DFT (r2SCAN) predicts that K₅NbO₅ (#15) has a cell volume V of 814.0 Å³, a number of formula units Z of 4 and a volume per atom of 18.50 Å³.

DFT (r2SCAN) gives NbP (#109) a cell volume V (Z = 4) of 127.7 Å³.

rVV10 gives SnPt2Se6 (C2/m) a cell volume V of 438.4 Å³, a number of formula units Z of 2 and a volume per atom of 24.35 Å³.

r²SCAN+SOC gives YInSc₂Al₂N₆ (#8) a cell volume V (24 atoms) of 267.3 Å³ and a volume per atom of 11.14 Å³.

DFT (LDA) predicts that C15 ZrCo₂ (#227) has a cell volume V (Z = 8) of 306.3 Å³.

DFT (r2SCAN) gives TiMnFe2Co4 (I4/mmm) a cell volume V of 191.7 Å³ and a number of formula units Z of 2.

DFT (r2SCAN) gives chalcopyrite AgGaSe₂ a cell volume V of 398.0 Å³, a number of atoms in the cell of 16 and a volume per atom of 24.87 Å³.

hybrid DFT (HSE06) predicts that V2WSi6 (C222) has a cell volume V (Z = 2) of 228.9 Å³.

PET-MAD-S 1.6+D3(BJ) (machine-learned potential) gives In₈Te₂Se₃S₃ (#156) a cell volume V (16 atoms) of 470.3 Å³.

SevenNet-0 (machine-learned potential) gives HfZr₂N₃ (#164) a cell volume V of 72.59 Å³ and a number of atoms in the cell of 6.

revPBE gives Y₂AlSnSi₂ (#12) a cell volume V of 259.0 Å³ and a number of formula units Z of 2.

hybrid DFT (HSE06) predicts that MnPtNi₄ (#65) has a cell volume V of 151.7 Å³ and a number of formula units Z of 2.

PET-MAD-S 1.6 (machine-learned potential) predicts that Pb₂SnZnTe₄ (#123) has a cell volume V of 255.5 Å³, a number of atoms in the cell of 8 and a volume per atom of 31.93 Å³.

DFT (r2SCAN) predicts that YZrBi (#139) has a cell volume V (12 atoms) of 319.2 Å³.

DFT-PBEsol gives Li2In2SiSe6 (Cc) a cell volume V of 1094 Å³, a number of formula units Z of 4 and a volume per atom of 24.86 Å³.

DFT-PBEsol gives Ti₄Nb₃MoN₄ (#107) a cell volume V (24 atoms) of 294.2 Å³.